First-principles data

Ba3PbTa2O9 (P-3m1) by r2SCAN → ab-plane hole mass 0.66 m₀, hole mass parallel to the c-axis 0.52 m₀
BaHgSe2 (Pmc21), Se vacancy, site 2a at 0 0.23 0.62 by r²SCAN+rVV10 with HSE06 band edges (remark: further charges may be stable) → (+2/0) CTL above the VBM 1.01 eV, (+2/0) CTL below the CBM 0.56 eV, (0/−2) CTL above the VBM 1.12 eV, (0/−2) CTL below the CBM 0.45 eV
Sr2Sn4Te5S (C2/m) by SOGGA (remark: doubtful) → directionally averaged long-wavelength refractive index 4.837
I41/amd BaCu2O2(001) on P-421m BaTe3(001) by r²SCAN+rVV10 → interfacial work of separation 1.03 J/m^2, minimum interfacial distance 2.12 angstrom, interface dipole -1.86 eV
AgAlTe2 (I-42d), +1.6% strain applied along the [110] axis by PBEsol → lowest Γ-point phonon frequency excluding acoustic modes (imaginary reported as negative) 31.64 cm^-1
Li4MnPtO6 (C2) by r²SCAN+U → μ_0M 0.33 T
interface of Hg0.125Mg0.875S0.1875Se0.5Te0.3125 with CdSe, (001) orientation, at the in-plane lattice constant of ZnTe by HSE06+SOC → conduction band lineup (second layer measured from the first layer) -0.692 eV, valence band lineup (first layer measured from the second layer) -0.108 eV, calculated band gap E_g of the first layer 2.181 eV, calculated band gap E_g of the second layer 1.381 eV
Zr2AuN (Cmcm) by r2SCAN → mean atoms-in-molecules (AIM) basin volume for Zr 13.9 Å^3, mean atoms-in-molecules (AIM) basin volume for Au 24.0 Å^3, mean atoms-in-molecules (AIM) basin volume for N 12.3 Å^3
Y6GaSb2 (P-62m) by r²SCAN+rVV10 → distance between the nearest yttrium and gallium atoms 2.94 angstrom, distance between the nearest yttrium and antimony atoms 3.14 angstrom
LuCrOS2 (C2/m) by r2SCAN → magnon energy bandwidth 37 meV
Ba2ScBiO6 (R-3), -2% isotropic strain within the (0001) plane by HSE06 → lowest Γ-point phonon frequency excluding acoustic modes (imaginary reported as negative) -32.77 cm^-1
Hf2Cu2Al3 (Cmcm) by r2SCAN → formation energy per atom -0.34 eV per atom
CaPbO3 (001) (Pnma), t_film = 8.5 Å by r²SCAN+rVV10 → surface electron affinity 5.30 eV
Sn7Ge24MoSbTe31 (R3m) by r²SCAN+rVV10 → crystallographic density D_x 6.20 g/cm3, decomposition energy (negative if stable) 69 meV/atom, atomisation energy per atom 3.31 eV per atom
NiAl (110) coating on Ti-terminated 312 MAX-structured Ti3AlC2 (0001) by r²SCAN+rVV10 → interfacial work of separation 4.10 J/m^2, effective work of adhesion min(W_sep, 2γ_metal) 4.00 J/m^2, contact angle 0 deg, film–substrate separation 2.31 angstrom
δ′-SrSiO3 (P21/c), at a temperature of 300 K by r2SCAN → size of cubic forces relative to harmonic forces in per cent for classical thermal motion 14, percent of heat-carrying phonon scattering due to four-phonon processes 12, coherences' conductivity κ_C as a percentage of total lattice thermal conductivity 18